- ScCr2B4 (Immm): r2SCAN unit-cell volume (14 atoms) 131.5 Å³
- SrMgO2 (P4/nmm): vdW-DF3-opt1 unit-cell volume 108.6 Å³, number of atoms in the cell 8, volume per atom 13.58 Å³
- AuZr2 (I4/mmm): PBEsol volume of the conventional unit cell (Z = 2) 122.9 Å³
- Ba7ZnIr8F48 (P1): r2SCAN volume of the conventional unit cell 913.9 Å³, number of atoms in the cell 64, volume per atom 14.28 Å³
- CsSc(SH)4 (I-4): r2SCAN+rVV10 conventional cell volume (Z = 2) 413.6 Å³
- rock salt InSe (Fm-3m): r2SCAN+rVV10 unit cell volume 198.1 Å³, number of formula units Z 4
- LiTlC (F-43m): PET-OMat-S (machine-learned potential) unit cell volume 175.3 Å³, number of formula units Z 4, volume per atom 14.61 Å³
- LuGaSn2 (P4/nmm): WC unit cell volume (Z = 2) 181.0 Å³
- Ba2PtCoSb2 (P-6m2): PBEsol volume of the conventional unit cell 168.9 Å³, number of formula units Z 1, volume per atom 28.14 Å³
- CrOF2 (C2/c): r2SCAN volume of the conventional unit cell (16 atoms) 180.6 Å³
- Ca4Nb4SnGe3 (Amm2): r2SCAN cell volume V 545.7 Å³, number of formula units Z 2
- La2V2As2O3 (I4/mmm): r2SCAN unit cell volume 309.6 Å³, number of atoms in the cell 18